First-principles data

r2SCAN+rVV10 gives La₃RuSb (lanthanum ruthenium antimonide) (Pnma) a computed electronic band gap of 0.00 eV.

PET-OMat-S (machine-learned potential) gives SrSnSeO6 (P312) a volume of 14.2 Å^3/atom.

r2SCAN+rVV10 shifted to the HSE06 gap predicts that C₁₆H₂₀O₂P₂ (P2₁/c) has a direct absorption onset at α = 1 μm⁻¹ of 3.49 eV, a computed absorption threshold measured from the band-gap energy of 0.08 eV, a direct absorption onset at α = 10 μm⁻¹ of 3.49 eV, a linear absorption coefficient (direct transitions, 589 nm) of 0.00 per μm and a η_max of an ideal 0.5 μm thick solar cell (direct transitions only) of 1.2 %.

r²SCAN gives Y6Pd2Al (Immm) a L* value of 79, an a* (CIELAB colour) of -3, a CIELAB b* of 3 and a CIE 1976 a,b chroma of 4.

GGA-PBEsol predicts that NbGaBr₆ (niobium gallium bromide) (R-3) has a lowest ω_opt(Γ) (< 0 if imaginary) of 26.79 cm⁻¹.

r²SCAN gives BaNi2P3 (Cmcm) a mean Bader charge on barium atoms of 1.41 e, a mean Bader charge on nickel atoms of 0.09 e and a mean Bader charge on phosphorus atoms of -0.53 e.

r2SCAN+rVV10 gives TiSnCl₆ (titanium tin chloride) (C2/m) a m_e* of 1.30 m₀.

r²SCAN gives Ti11CrAl4 (Amm2) a ρ of 4.31 g cm⁻³, a crystal binding energy relative to isolated atoms of 4.60 eV atom⁻¹ and a total density of states (TDOS) at E_F of 0.545 per eV per atom.

GGA-PBEsol predicts that Ti₅In₂C₃ (titanium indium carbide) (R-3m) has a net spin moment of 0.00 μB per atom.

GGA-PBEsol predicts that intermetallic CaFe₂Ni₃ (P6/mmm) has a net spin moment of 1.16 μB per atom.

HSE gives MgLu₃O (magnesium lutetium oxide) (Pmmm) a heat of formation of -1.10 eV atom⁻¹.

r2SCAN+rVV10 gives K₆AuBr₅ (potassium gold bromide) (C2/m) a nearest-neighbour bond length d(K–Br) of 3.25 Å and a nearest-neighbour bond length d(K–Au) of 3.30 Å.

r²SCAN predicts that intermetallic Ir₆GaAl₅ (Cmmm) has a bulk modulus B of 252 GPa.

PET-OMAD-S (machine-learned potential) predicts that Ta₂VC₃ (tantalum vanadium carbide) (P-3m1) has a lowest ω_opt(Γ) (< 0 if imaginary) of 100.6 cm⁻¹.

r2SCAN+rVV10 gives Pnnm CuSe2(010) on Cmcm InI(010) a shortest distance across the interface of 3.08 Å and a dipole potential step across the interface of 0.54 eV.

r²SCAN gives YRhPd2Ga4 (R-3m) a hyperbolic bandwidth of 0.00 eV and an average imaginary part of the interband relative permittivity (800–2500 nm) of 36.

r2SCAN+rVV10 gives CsCaSmCl₆ (cesium calcium samarium chloride) (P-31c) an electron DOS mass m_de of 16 m₀, a N_C (300 K) of 1.7e+21 cm^-3, a spacing of the two lowest CBs of 0.00 eV, a hole effective mass of 6.1 m₀, an effective hole mass for density of states calculations of 10 m₀ and an effective density of states in the valence band at room temperature of 8e+20 cm^-3.

r²SCAN predicts that La2MgTiO6 (P21/c) (at 300 K) has a percentage ratio of third-order to harmonic forces under classical thermal sampling of 13, a percentage contribution of four-phonon processes to the scattering of heat-carrying phonons of 6 and a Wigner coherence term as a percentage of total κ_L of 13.

r²SCAN predicts that Nb₃CSe₃ (P2₁/m) has a heat of formation of -0.91 eV atom⁻¹.

r2SCAN+rVV10 with HSE06 band edges predicts that a Mg-on-In substitution (MgIn) in Ag₂InAlSe₄ (silver indium aluminum selenide) (I-4) has a charge-state transition level (0/-) referenced to the VBM of 0.09 eV and a charge-state transition level (0/-) under the CBM of 1.52 eV.

r²SCAN gives Y2PdAl6Si4 (R-3m) a spectral position of the reflectivity minimum of 480 nm and a R at the reflectance dip of 46 %.

MACE-MPA-0 (machine-learned potential) gives Mn₆ZnGeN₂ (P4/mmm) a volume of 11.1 Å^3/atom.

r²SCAN predicts that RbPBr₆ (C2/m) (under biaxial strain of +1.5% in the (001) plane) has a lowest ω_opt(Γ) (< 0 if imaginary) of 25.80 cm⁻¹.

RPA@r2SCAN predicts that SnWSSe3 (Pm) has a heat of formation of -0.36 eV atom⁻¹.